DFT results

Crystal	Space group	Functional	Remark	Magnetic moment per formula unit [μB]
CuCa₂₆F₅₄	Immm	r²SCAN	the magnetic order is undecided	1.00
MoOsB3	P63mc	r²SCAN	-	0.00
Hf₆N₅	P6₃/mcm	r²SCAN	the magnetic order is undecided	0.42
Ni2Ge3O8	C2/m	r²SCAN	-	0.00
Al₄MgGd	F4̄3m	r²SCAN	-	8.12
Sn₂ZnNi₉	P4/mmm	GGA-PBEsol	-	1.49
Ni₂MnNb	I4/mmm	WC	another spin order may be lower	2.42
MnV2S6	C2/m	r²SCAN+D3(BJ)	-	4.42